DFT results

HSE06 gives intermetallic W2NbMo [P-1] a unit cell volume of 128.9 Å³ and a number of formula units Z of 2. PBEsol predicts that cubic SrSnO3 [Pm-3m] has a unit cell volume of 67.12 Å³ and a number of atoms in the cell of 5. r2SCAN gives RbNaNpF6 [P-31c] a unit cell volume (Z = 2) of 366.8 Å³. r2SCAN+rVV10 predicts that Zr3In [Pm-3m] has a cell volume of 88.04 Å³, a number of formula units Z of 1 and a volume per atom of 22.01 Å³. r2SCAN+rVV10 gives IrP2O5 [C2/c] a conventional cell volume of 404.8 Å³ and a number of formula units Z of 4. AM05 gives lanthanum sulfide (La2S3) [Pnma] a unit cell volume of 485.0 Å³ and a number of formula units Z of 4. MACE-MPA-0 (machine-learned potential) gives calcium aluminum telluride (Ca3Al2Te6) [R3] a cell volume V (hexagonal axes, Z = 3) of 1276 Å³ and a volume per atom of 38.67 Å³. HSEsol gives chromium phosphide (CrP4) [C2/c] a unit-cell volume (Z = 4) of 303.4 Å³ and a volume per atom of 15.17 Å³. PBE+U predicts that cesium cobalt manganese fluoride (CsCoMnF6) [Imma] has a unit cell volume of 595.1 Å³ and a number of atoms in the cell of 36. optPBE-vdW predicts that yttrium scandium sulfide (YScS3) [C2/m] has a volume of the unit cell (20 atoms) of 479.9 Å³. r2SCAN+rVV10 predicts that V7CrB8P4 [P-6m2] has a conventional cell volume of 193.6 Å³ and a number of formula units Z of 1. BEEF-vdW gives yttrium hafnium phosphide (Y2HfP3) [P-3m1] a unit cell volume (6 atoms) of 125.2 Å³ and a volume per atom of 20.87 Å³.